Simulation summary

Formula & Symmetry & Method & Remark & Result \\
\hline
BaIrGe & P4/nmm, tetragonal & DFT (r2SCAN) & - & volume of the unit cell 176.8 Å³; number of formula units Z 2; volume per atom 29.46 Å³ \\
Pd2Pt4Te11 & P-3m1 & r²SCAN+rVV10 & - & unit-cell volume (34 atoms) 882.3 Å³; volume per atom 25.95 Å³ \\
BaTiSn2O6 & P4mm & DFT (r2SCAN) & doubtful: it relaxed to a cell whose proportions differ from the given one's by over 8% & cell volume V (10 atoms) 138.7 Å³ \\
InGeP & R3m, rhombohedral & MS1 & - & cell volume V (hexagonal axes) 206.1 Å³; number of atoms in the cell 9 \\